Calculated properties

Crystal	Space group	Theory	Result
NaLiTeSe3	P21/m	r2SCAN+rVV10	zz component of the Na electric-field-gradient tensor in its principal axis system -0.22 ×10²¹ V/m²; asymmetry parameter η of the Na EFG tensor 0.84; magnitude of C_Q(Na) 0.566 MHz; highest NQR transition frequency for Na 0.315 MHz; zz component of the Li electric-field-gradient tensor in its principal axis system 0.041 ×10²¹ V/m²; asymmetry parameter η of the Li EFG tensor 0.18
C8H24F6N2Tc	No. 148	r2SCAN+rVV10	zz component of the N electric-field-gradient tensor in its principal axis system -0.043 ×10²¹ V/m²; asymmetry parameter η of the N EFG tensor 0.00; magnitude of C_Q(N) 0.021 MHz; highest NQR transition frequency for N 0.016 MHz; zz component of the Tc electric-field-gradient tensor in its principal axis system -0.107 ×10²¹ V/m²; asymmetry parameter η of the Tc EFG tensor 0.00